Computed values

Nb2WAu (space group P4/nmm) by r²SCAN => unit cell volume 137.9 Å³, number of atoms in the cell 8, volume per atom 17.24 Å³
Pb2Hf7O16 (space group R-3) by GGA-PBEsol => unit cell volume (hexagonal axes, 75 atoms) 930.7 Å³
LaAu2AlO4 (space group C2/m) by optPBE-vdW => unit cell volume (Z = 2) 246.6 Å³, volume per atom 15.41 Å³
BaSnGe3O9 (space group P-6c2) by GGA-PBEsol => unit cell volume (Z = 2) 428.9 Å³, volume per atom 15.32 Å³
Li3Nb4VO12 (space group P1) by r²SCAN => unit cell volume (20 atoms) 213.4 Å³
Y5Co5Ga (space group Cmcm) by r²SCAN => unit cell volume 872.1 Å³, number of formula units Z 4
NaPbV2F9 (space group C2/c) by PBE+U => unit cell volume 730.6 Å³, number of atoms in the cell 52, volume per atom 14.05 Å³
rhombohedral Ba2BiTaO6 by GGA-PBEsol => unit cell volume (hexagonal axes, Z = 3) 468.8 Å³